{"compound": "NaMg₂₆Se₂₆I", "space_group": "#216", "method": "HSEsol", "volume of the unit cell (216 atoms) [Å³]": 5694}